At the DFT (r2SCAN) level, MgTe2O5 (space group No. 60) shows a cell volume V (Z = 4) of 466.9 Å³.

According to r2SCAN+rVV10, cubic antiperovskite Sr3AsN has a cell volume V of 129.9 Å³, a number of atoms in the cell of 5 and a volume per atom of 25.99 Å³.

At the r2SCAN+rVV10 level, In2Ni (space group No. 70) shows a cell volume V (Z = 16) of 863.8 Å³ and a volume per atom of 18.00 Å³.

At the MACE-MPA-0 (machine-learned potential) level, LaNbO4 (space group I41/a) shows a cell volume V of 348.6 Å³, a number of atoms in the cell of 24 and a volume per atom of 14.53 Å³.

At the rev-vdW-DF2 level, MnSbS3 (space group No. 12) shows a cell volume V (Z = 4) of 418.5 Å³ and a volume per atom of 20.93 Å³.

At the r2SCAN+D4 level, AlAgAsCl7 (space group No. 186) shows a cell volume V (20 atoms) of 563.8 Å³.

According to SevenNet-0 (machine-learned potential), Al4InNAs4 (space group No. 44) has a cell volume V of 431.6 Å³ and a number of formula units Z of 2.

According to DFT (r2SCAN), Sn2S3Se (space group No. 1) has a cell volume V of 179.5 Å³ and a number of atoms in the cell of 6.